With r2SCAN, we obtain for SrVP2O8 (C2/m) a calculated energy band gap of 0.69 eV. Calculations on the (0001) surface plane of Al<sub>3</sub>La<sub>2</sub>Si<sub>3</sub> (P3m1) with r2SCAN (remark: on the first side of (0001), next to Al and Si) yield a dissociative adsorption barrier of gas-phase H<sub>2</sub> (r2SCAN) of 0.75 eV, a r2SCAN transition-state energy for H<sub>2</sub> dissociation of 0.75 eV and a H<sub>2</sub> dissociated-state energy with the fragments next to each other (r2SCAN meta-GGA) of 0.06 eV.